Simulation summary

With r2SCAN+rVV10 shifted to the HSE06 gap, we obtain for BiNaGe2Cl8 in P-1, triclinic a direct absorption onset at α = 1 μm⁻¹ of 3.70 eV, a calculated blueshift of the absorption onset from the bandgap of 0.30 eV, a direct absorption onset at α = 10 μm⁻¹ of 3.75 eV, an α_direct at λ = 589 nm of 0.00 per μm and a η_max of an ideal 0.5 μm thick solar cell (direct transitions only) of 0.5 %.
With r2SCAN shifted to the HSE06 gap, we obtain for γ′-vanadia in Pnma, orthorhombic a direct absorption onset at α = 1 μm⁻¹ of 3.33 eV, a calculated blueshift of the absorption onset from the bandgap of 0.28 eV, a direct absorption onset at α = 10 μm⁻¹ of 3.47 eV, an α_direct at λ = 589 nm of 0.00 per μm and a η_max of an ideal 0.5 μm thick solar cell (direct transitions only) of 1.9 %.
With r2SCAN shifted to the HSE06 gap, we obtain for InScBi2O6 in R3, rhombohedral a direct absorption onset at α = 1 μm⁻¹ of 4.40 eV, a calculated blueshift of the absorption onset from the bandgap of 0.24 eV, a direct absorption onset at α = 10 μm⁻¹ of 4.44 eV, an α_direct at λ = 589 nm of 0.00 per μm and a η_max of an ideal 0.5 μm thick solar cell (direct transitions only) of 0.0 %.
With r2SCAN+rVV10 shifted to the HSE06 gap, we obtain for C10H6CdN10O6 in C2/c, monoclinic a direct absorption onset at α = 1 μm⁻¹ of 2.94 eV, a calculated blueshift of the absorption onset from the bandgap of 0.03 eV, a direct absorption onset at α = 10 μm⁻¹ of 3.88 eV, an α_direct at λ = 589 nm of 0.00 per μm and a η_max of an ideal 0.5 μm thick solar cell (direct transitions only) of 4.2 %.
Calculations on LaI2F in P63/mmc, hexagonal with r2SCAN+rVV10 shifted to the HSE06 gap yield a direct absorption onset at α = 1 μm⁻¹ of 3.74 eV, a calculated blueshift of the absorption onset from the bandgap of 0.04 eV, a direct absorption onset at α = 10 μm⁻¹ of 4.25 eV, an α_direct at λ = 589 nm of 0.00 per μm and a η_max of an ideal 0.5 μm thick solar cell (direct transitions only) of 0.4 %.
Calculations on NiAs-type magnesium selenide with r2SCAN shifted to the HSE06 gap yield a direct absorption onset at α = 1 μm⁻¹ of 3.43 eV, a calculated blueshift of the absorption onset from the bandgap of 0.08 eV, a direct absorption onset at α = 10 μm⁻¹ of 4.40 eV, an α_direct at λ = 589 nm of 0.00 per μm and a η_max of an ideal 0.5 μm thick solar cell (direct transitions only) of 1.5 %.
With r2SCAN shifted to the HSE06 gap, we obtain for Cs3ZnH5 in I4/mcm a direct absorption onset at α = 1 μm⁻¹ of 3.90 eV, a calculated blueshift of the absorption onset from the bandgap of 0.20 eV, a direct absorption onset at α = 10 μm⁻¹ of 4.99 eV, an α_direct at λ = 589 nm of 0.00 per μm and a η_max of an ideal 0.5 μm thick solar cell (direct transitions only) of 0.1 %.
With r2SCAN shifted to the HSE06 gap, we obtain for Be2GeSiN4 in I-4, tetragonal a direct absorption onset at α = 1 μm⁻¹ of 5.89 eV, a calculated blueshift of the absorption onset from the bandgap of 1.17 eV, a direct absorption onset at α = 10 μm⁻¹ of 6.37 eV, an α_direct at λ = 589 nm of 0.00 per μm and a η_max of an ideal 0.5 μm thick solar cell (direct transitions only) of 0.0 %.
With r2SCAN shifted to the HSE06 gap, we obtain for KPrP4O12 in P21 (remark: 4f levels left out) a direct absorption onset at α = 1 μm⁻¹ of 7.85 eV, a calculated blueshift of the absorption onset from the bandgap of 0.46 eV, a direct absorption onset at α = 10 μm⁻¹ of 8.59 eV, an α_direct at λ = 589 nm of 0.00 per μm and a η_max of an ideal 0.5 μm thick solar cell (direct transitions only) of 0.0 %.
Calculations on Mn2ZrF8 in C2/m with r2SCAN+U shifted to the HSE06 gap yield a direct absorption onset at α = 1 μm⁻¹ of 5.64 eV, a calculated blueshift of the absorption onset from the bandgap of 0.08 eV, a direct absorption onset at α = 10 μm⁻¹ of 7.04 eV, an α_direct at λ = 589 nm of 0.00 per μm and a η_max of an ideal 0.5 μm thick solar cell (direct transitions only) of 0.0 %.
With r2SCAN shifted to the HSE06 gap, we obtain for TlScC2O6 in C2/c, monoclinic a direct absorption onset at α = 1 μm⁻¹ of 5.65 eV, a calculated blueshift of the absorption onset from the bandgap of 0.33 eV, a direct absorption onset at α = 10 μm⁻¹ of 6.05 eV, an α_direct at λ = 589 nm of 0.00 per μm and a η_max of an ideal 0.5 μm thick solar cell (direct transitions only) of 0.0 %.
Calculations on LiCaBO3 in Pbca with r2SCAN shifted to the HSE06 gap yield a direct absorption onset at α = 1 μm⁻¹ of 7.54 eV, a calculated blueshift of the absorption onset from the bandgap of 0.50 eV, a direct absorption onset at α = 10 μm⁻¹ of 8.06 eV, an α_direct at λ = 589 nm of 0.00 per μm and a η_max of an ideal 0.5 μm thick solar cell (direct transitions only) of 0.0 %.
Calculations on C2H2BF3IN in P21/c, monoclinic with r2SCAN+rVV10 shifted to the HSE06 gap yield a direct absorption onset at α = 1 μm⁻¹ of 4.05 eV, a calculated blueshift of the absorption onset from the bandgap of 0.07 eV, a direct absorption onset at α = 10 μm⁻¹ of 6.41 eV, an α_direct at λ = 589 nm of 0.00 per μm and a η_max of an ideal 0.5 μm thick solar cell (direct transitions only) of 0.0 %.
With r2SCAN shifted to the HSE06 gap, we obtain for NbLa3O4S3 in Pna21, orthorhombic a direct absorption onset at α = 1 μm⁻¹ of 3.61 eV, a calculated blueshift of the absorption onset from the bandgap of 0.04 eV, a direct absorption onset at α = 10 μm⁻¹ of 3.73 eV, an α_direct at λ = 589 nm of 0.00 per μm and a η_max of an ideal 0.5 μm thick solar cell (direct transitions only) of 0.9 %.
Calculations on KTlBeF6 in P21/m with r2SCAN shifted to the HSE06 gap yield a direct absorption onset at α = 1 μm⁻¹ of 5.63 eV, a calculated blueshift of the absorption onset from the bandgap of 0.27 eV, a direct absorption onset at α = 10 μm⁻¹ of 5.85 eV, an α_direct at λ = 589 nm of 0.00 per μm and a η_max of an ideal 0.5 μm thick solar cell (direct transitions only) of 0.0 %.
Calculations on C7H8ClN3O4 in Cc with r2SCAN+rVV10 shifted to the HSE06 gap yield a direct absorption onset at α = 1 μm⁻¹ of 3.10 eV, a calculated blueshift of the absorption onset from the bandgap of 0.00 eV, a direct absorption onset at α = 10 μm⁻¹ of 3.11 eV, an α_direct at λ = 589 nm of 0.00 per μm and a η_max of an ideal 0.5 μm thick solar cell (direct transitions only) of 3.4 %.
With r2SCAN+rVV10 shifted to the HSE06 gap, we obtain for β-SeO2 in Pmc21 a direct absorption onset at α = 1 μm⁻¹ of 5.46 eV, a calculated blueshift of the absorption onset from the bandgap of 0.27 eV, a direct absorption onset at α = 10 μm⁻¹ of 5.56 eV, an α_direct at λ = 589 nm of 0.00 per μm and a η_max of an ideal 0.5 μm thick solar cell (direct transitions only) of 0.0 %.
Calculations on C15H20Cl2NRh in P21/m, monoclinic with r2SCAN+rVV10 shifted to the HSE06 gap yield a direct absorption onset at α = 1 μm⁻¹ of 3.78 eV, a calculated blueshift of the absorption onset from the bandgap of 0.01 eV, a direct absorption onset at α = 10 μm⁻¹ of 3.99 eV, an α_direct at λ = 589 nm of 0.00 per μm and a η_max of an ideal 0.5 μm thick solar cell (direct transitions only) of 0.3 %.
Calculations on GaSrF5 in I4/m, tetragonal with r2SCAN shifted to the HSE06 gap yield a direct absorption onset at α = 1 μm⁻¹ of 8.64 eV, a calculated blueshift of the absorption onset from the bandgap of 0.33 eV, a direct absorption onset at α = 10 μm⁻¹ of 9.37 eV, an α_direct at λ = 589 nm of 0.00 per μm and a η_max of an ideal 0.5 μm thick solar cell (direct transitions only) of 0.0 %.
Calculations on C8H14CuN4O8 in P21/c, monoclinic with r2SCAN+rVV10 shifted to the HSE06 gap yield a direct absorption onset at α = 1 μm⁻¹ of 5.48 eV, a calculated blueshift of the absorption onset from the bandgap of 1.15 eV, a direct absorption onset at α = 10 μm⁻¹ of 5.81 eV, an α_direct at λ = 589 nm of 0.00 per μm and a η_max of an ideal 0.5 μm thick solar cell (direct transitions only) of 0.0 %.
With r2SCAN shifted to the HSE06 gap, we obtain for Sr2BN2Br in R-3m, rhombohedral a direct absorption onset at α = 1 μm⁻¹ of 5.06 eV, a calculated blueshift of the absorption onset from the bandgap of 1.52 eV, a direct absorption onset at α = 10 μm⁻¹ of 5.45 eV, an α_direct at λ = 589 nm of 0.00 per μm and a η_max of an ideal 0.5 μm thick solar cell (direct transitions only) of 0.0 %.
Calculations on Pa2BaCs2O7 in I4/mmm, tetragonal with r2SCAN shifted to the HSE06 gap with spin–orbit coupling yield a direct absorption onset at α = 1 μm⁻¹ of 5.04 eV, a calculated blueshift of the absorption onset from the bandgap of 0.57 eV, a direct absorption onset at α = 10 μm⁻¹ of 5.83 eV, an α_direct at λ = 589 nm of 0.00 per μm and a η_max of an ideal 0.5 μm thick solar cell (direct transitions only) of 0.0 %.
Calculations on NbRb2F7 in C2/c, monoclinic with r2SCAN shifted to the HSE06 gap yield a direct absorption onset at α = 1 μm⁻¹ of 6.93 eV, a calculated blueshift of the absorption onset from the bandgap of 0.08 eV, a direct absorption onset at α = 10 μm⁻¹ of 7.69 eV, an α_direct at λ = 589 nm of 0.00 per μm and a η_max of an ideal 0.5 μm thick solar cell (direct transitions only) of 0.0 %.
Calculations on orthorhombic BaH4P2O8 with r2SCAN shifted to the HSE06 gap yield a direct absorption onset at α = 1 μm⁻¹ of 8.36 eV, a calculated blueshift of the absorption onset from the bandgap of 0.79 eV, a direct absorption onset at α = 10 μm⁻¹ of 9.13 eV, an α_direct at λ = 589 nm of 0.00 per μm and a η_max of an ideal 0.5 μm thick solar cell (direct transitions only) of 0.0 %.